Simulation summary

HSE06 gives the LaSc2NO2(11-20) surface [No. 164] (9.7 Å thick film) a mean density of states in a window of roughly ±0.2 eV centred on E_F of 0.227 states/eV per atom.
LAK predicts that RuPt3Ni2 [P3m1] (on the lattice of RuCo3Ni2) has a mean density of states in a window of roughly ±0.2 eV centred on E_F of 0.801 states/eV per atom, a spin polarization around the Fermi energy of -29.08 % and a largest single-site spin moment (m_max) of 0.950 μ_B.
PBEsol gives Fe2Co [No. 164] (biaxially strained by +3% in the (0001) plane, cell otherwise fixed) a mean density of states in a window of roughly ±0.2 eV centred on E_F of 0.446 states/eV per atom, a spin polarization around the Fermi energy of -22.76 %, a largest single-site spin moment (m_max) of 2.748 μ_B, an energy difference ΔE with respect to the unstrained lattice of 30.92 meV atom⁻¹ and a mean in-plane stress (negative in compression) of 13.83 GPa.
AM05 gives PtNiCoAl3 [No. 99] a mean density of states in a window of roughly ±0.2 eV centred on E_F of 0.495 states/eV per atom.
r2SCAN predicts that Ta2GaC MAX phase has a mean density of states in a window of roughly ±0.2 eV centred on E_F of 0.360 states/eV per atom.
PBEsol gives Ru2CoNi2Al3 [No. 160] ([1-100] axis strained uniaxially by +2%) a mean density of states in a window of roughly ±0.2 eV centred on E_F of 0.773 states/eV per atom, a spin polarization around the Fermi energy of -47.71 %, a largest single-site spin moment (m_max) of 1.685 μ_B, an energy difference ΔE with respect to the unstrained lattice of 3.201 meV atom⁻¹ and a uniaxial stress σ (positive in tension) of 4.006 GPa.
r2SCAN+SOC gives Fr2ZnF5 [P4/mmm] (-1% uniaxial strain along [110]) (remark: doubtful: the average over energy may be far from the value at the Fermi level itself, and can even change the other way) a mean density of states in a window of roughly ±0.2 eV centred on E_F of 0.887 states/eV per atom.
r2SCAN gives Fe2Co5Ni [No. 139] (-3% strain along the [001] axis, no transverse cell relaxation) a mean density of states in a window of roughly ±0.2 eV centred on E_F of 0.568 states/eV per atom, a spin polarization around the Fermi energy of -58.54 %, a largest single-site spin moment (m_max) of 2.908 μ_B, an atomic orbital magnetic moment (most magnetic element) of 0.051 μ_B, an energy difference ΔE with respect to the unstrained lattice of 8.361 meV atom⁻¹ and a uniaxial stress σ (positive in tension) of -8.147 GPa.
HSE06 predicts that CdRhPdZn [No. 216] (using the MgRhPdZn cell parameters) has a mean density of states in a window of roughly ±0.2 eV centred on E_F of 0.138 states/eV per atom.
PBEsol gives the MnAuCuAl(110) surface [No. 216] (6.5 Å thick film) a mean density of states in a window of roughly ±0.2 eV centred on E_F of 0.439 states/eV per atom and a largest single-site spin moment (m_max) of 3.866 μ_B.
LDA (VWN) predicts that Ge2Ga2S5 [P-3m1] has a mean density of states in a window of roughly ±0.2 eV centred on E_F of 0.121 states/eV per atom.
LAK gives Lu3InC [No. 221] a mean density of states in a window of roughly ±0.2 eV centred on E_F of 0.095 states/eV per atom.
HSE06 gives the Ca4AuSnN2(010) surface [No. 38] (3.5 Å thick film) (remark: doubtful: the cells may differ in a second way, such as a distortion that only some of them made, so their differences needn't come from the stated change) a mean density of states in a window of roughly ±0.2 eV centred on E_F of 0.272 states/eV per atom.
vdW-DF-C09 predicts that MgSc2Ir [No. 123] (under biaxial strain of +1% in the (110) plane) has a mean density of states in a window of roughly ±0.2 eV centred on E_F of 0.609 states/eV per atom, a ⟨v_F⟩ of 3.974 10⁵ m/s, an energy difference ΔE with respect to the unstrained lattice of 1.415 meV atom⁻¹ and a mean in-plane stress (negative in compression) of 1.048 GPa.
HSE06 gives Pd2Cu3 [No. 12] a mean density of states in a window of roughly ±0.2 eV centred on E_F of 0.223 states/eV per atom.
optB88-vdW gives Zr3PtPd2Al3 [P-62m] a mean density of states in a window of roughly ±0.2 eV centred on E_F of 0.674 states/eV per atom.
r2SCAN-L predicts that CrCu4Rh2Pd [P-4m2] has a mean density of states in a window of roughly ±0.2 eV centred on E_F of 0.710 states/eV per atom, a spin polarization around the Fermi energy of 34.69 % and a largest single-site spin moment (m_max) of 2.320 μ_B.
r2SCAN+D3(BJ) gives TaGa [Cmcm] a mean density of states in a window of roughly ±0.2 eV centred on E_F of 0.211 states/eV per atom, a ⟨v_F⟩ of 5.139 10⁵ m/s, a ħω_p (directional average) of 3.448 eV and a bulk resistivity × MFP, directional mean of 26.51 10⁻¹⁶ Ω m².
rVV10 predicts that Hf2TaS5Te [No. 156] has a mean density of states in a window of roughly ±0.2 eV centred on E_F of 0.386 states/eV per atom.
SOGGA predicts that Ag2Cu4Al [No. 44] has a mean density of states in a window of roughly ±0.2 eV centred on E_F of 0.279 states/eV per atom.
PBEsol predicts that the Mn4RhCo3(100) surface [No. 139] (6.1 Å thick film) has a mean density of states in a window of roughly ±0.2 eV centred on E_F of 1.204 states/eV per atom, a spin polarization around the Fermi energy of 28.36 % and a largest single-site spin moment (m_max) of 3.356 μ_B.
LDA predicts that the SrMgPd2(11-20) surface [No. 166] (13.5 Å thick film) has a mean density of states in a window of roughly ±0.2 eV centred on E_F of 0.440 states/eV per atom.
AM05 gives YZnIn [C2/m] a mean density of states in a window of roughly ±0.2 eV centred on E_F of 0.697 states/eV per atom.
HSE06 predicts that Nb5Cr [No. 65] has a mean density of states in a window of roughly ±0.2 eV centred on E_F of 0.965 states/eV per atom.
HSE06 predicts that ZrPdSi [No. 189] has a mean density of states in a window of roughly ±0.2 eV centred on E_F of 0.307 states/eV per atom.
optB88-vdW predicts that PdAuNiSn2 [No. 156] has a mean density of states in a window of roughly ±0.2 eV centred on E_F of 0.422 states/eV per atom.
r2SCAN predicts that the LiBa2RuO6(110) surface [No. 225] (8.5 Å thick film) has a mean density of states in a window of roughly ±0.2 eV centred on E_F of 0.340 states/eV per atom, a spin polarization around the Fermi energy of 98.98 % and a largest single-site spin moment (m_max) of 1.005 μ_B.
PBEsol+SOC predicts that Ca2Ni3 [No. 164] has a mean density of states in a window of roughly ±0.2 eV centred on E_F of 0.845 states/eV per atom.
LDA predicts that Sc3SiC [No. 221] has a mean density of states in a window of roughly ±0.2 eV centred on E_F of 0.438 states/eV per atom.
LDA predicts that 2H-NbS2 has a mean density of states in a window of roughly ±0.2 eV centred on E_F of 0.855 states/eV per atom.
LDA gives BaMg2Cu [No. 160] a mean density of states in a window of roughly ±0.2 eV centred on E_F of 0.675 states/eV per atom and a ⟨v_F⟩ of 4.909 10⁵ m/s.
LDA gives cubic Mg2Sn a mean density of states in a window of roughly ±0.2 eV centred on E_F of 0.073 states/eV per atom.